Q: What does DFT (PBE) give for Y2ScBN4 (space group #139)?
A: The cell volume V is 202.0 Å³, the number of formula units Z is 2 and the volume per atom is 12.62 Å³.

Q: What does DFT (r2SCAN) give for CsRbCl2 (space group #166)?
A: The volume of the unit cell (hexagonal axes) is 473.4 Å³ and the number of atoms in the cell is 12.

Q: What does DFT (PBE) give for CdBi2O6 (space group #31)?
A: The volume of the unit cell is 269.1 Å³, the number of atoms in the cell is 18 and the volume per atom is 14.95 Å³.

Q: What does DFT (r2SCAN) give for TiAl12 (space group #176)?
A: The volume of the unit cell (Z = 2) is 415.2 Å³.

Q: What does DFT (PBEsol) give for Nb4Au3 (space group #191)?
A: The volume of the conventional unit cell (Z = 1) is 122.1 Å³.

Task: estimate the PET-OMat-S (machine-learned potential) result for Fe9Al2Zn (space group #164).
Answer: volume of the unit cell 146.1 Å³ and number of atoms in the cell 12

Task: estimate the N12 result for BeCu3Te4 (space group #215).
Answer: conventional cell volume (8 atoms) 190.8 Å³

Q: What does DFT (r2SCAN) give for La6IrZn5 (space group #65)?
A: The unit cell volume (Z = 2) is 619.7 Å³.

Q: What does DFT-LDA give for orthorhombic KCNS?
A: The volume of the unit cell is 296.9 Å³ and the number of formula units Z is 4.

Task: estimate the DFT-LDA result for rutile HfO2 (space group #136).
Answer: unit-cell volume (Z = 2) 72.57 Å³

Q: What does DFT (r2SCAN) give for Sn7Ge9 (space group #156)?
A: The conventional cell volume is 449.5 Å³, the number of atoms in the cell is 16 and the volume per atom is 28.09 Å³.

Q: What does DFT (PBEsol) give for Bi3SbV4O16 (space group P2)?
A: The volume of the conventional unit cell (Z = 1) is 312.8 Å³.

Task: estimate the r²SCANh result for GaAl3O6 (space group R-3).
Answer: conventional cell volume (hexagonal axes) 522.6 Å³, number of atoms in the cell 60 and volume per atom 8.710 Å³

Q: What does DFT (PBEsol) give for V9Zr (space group #187)?
A: The unit cell volume is 141.3 Å³ and the number of formula units Z is 1.

Task: estimate the DFT (PBEsol) result for Ti5Sb3 (space group Pnma).
Answer: cell volume (32 atoms) 590.4 Å³

Task: estimate the hybrid DFT (HSE06) result for La2PtSi3 (space group #5).
Answer: unit-cell volume 259.1 Å³ and number of formula units Z 2